DFT results

Task: estimate the r2SCAN meta-GGA result for C3 Hf1 Si2 (space group P3m1).
Answer: unit-cell volume 72.81 Å³ and number of atoms in the cell 6

Task: estimate the EAM (force field) result for Ag12CuAu (space group Cmmm).
Answer: unit-cell volume 468.6 Å³, number of atoms in the cell 28 and volume per atom 16.74 Å³